* tetragonal Pt<sub>3</sub>PdNi<sub>2</sub> (space group P4/mmm): r2SCAN energy above hull 4 meV/atom, cohesive energy 5.19 eV/atom, states at Fermi level 0.84 per eV per atom, unenhanced Sommerfeld coefficient 11.88 mJ/(mol K²), density 16.23 g/cm³, formation energy with spin-orbit coupling -0.111 eV/atom
* Ta5Ru6In (space group P2/m): r2SCAN energy above hull 60 meV/atom, cohesive energy 7.03 eV/atom, states at Fermi level 0.65 per eV per atom, unenhanced Sommerfeld coefficient 18.4 mJ/(mol K²), density 14.23 g/cm³, formation energy with spin-orbit coupling -0.379 eV/atom
* trigonal HfRh<sub>2</sub>Ba<sub>3</sub>O<sub>9</sub> (space group P-3m1): r2SCAN vibrational entropy (50 K) 26 J/(mol K), vibrational entropy (100 K) 99 J/(mol K), vibrational entropy (200 K) 246 J/(mol K), vibrational entropy (298 K) 362 J/(mol K), vibrational entropy (600 K) 597 J/(mol K), vibrational entropy (1000 K) 783 J/(mol K)
* tetragonal PbTiO3 (space group P4mm): PBEsol mean Grüneisen parameter at 300 K 0.042, heat capacity at constant pressure at 300 K 101.70 J/(mol K), entropy at 298.15 K 123.55 J/(mol K) [expt.: heat capacity 104.4 J/(mol K) (macedonite, 298.15 K), standard entropy 112 J/(mol K) (298 K)]
* orthorhombic SnTaTi<sub>6</sub> (space group Amm2): r2SCAN energy above hull 104 meV/atom, cohesive energy 4.98 eV/atom, states at Fermi level 1.05 per eV per atom, unenhanced Sommerfeld coefficient 19.84 mJ/(mol K²), density 6.86 g/cm³, formation energy with spin-orbit coupling -0.071 eV/atom
* trigonal Zn<sub>2</sub>Pt<sub>2</sub>ScSr (space group P-3m1): r2SCAN energy above hull 30 meV/atom, cohesive energy 4.22 eV/atom, states at Fermi level 0.69 per eV per atom, unenhanced Sommerfeld coefficient 9.78 mJ/(mol K²), density 8.81 g/cm³, formation energy with spin-orbit coupling -0.848 eV/atom
* CrPd5Cu4 (space group P4/mmm): r2SCAN energy above hull 1 meV/atom, cohesive energy 4.09 eV/atom, states at Fermi level 0.41 per eV per atom, unenhanced Sommerfeld coefficient 9.7 mJ/(mol K²), density 10.29 g/cm³
* cubic IrCo<sub>7</sub> (space group Fm-3m): r2SCAN vibrational entropy (50 K) 11.2 J/(mol K), vibrational entropy (100 K) 60.0 J/(mol K), vibrational entropy (200 K) 159.2 J/(mol K), vibrational entropy (298 K) 230.4 J/(mol K), vibrational entropy (600 K) 364.0 J/(mol K), vibrational entropy (1000 K) 464.8 J/(mol K)